Calculated properties

compound, space group, case, functional, real part of the film's complex refractive index at 219 nm, film extinction coefficient at 219 nm
monoclinic V₂In₂O₇, C2/m, "gap: HSE06, wavelength: 219, period: 113, width: 34, height: 170", "r2SCAN with the gap of HSE06, with independent particles", 2.58, 0.64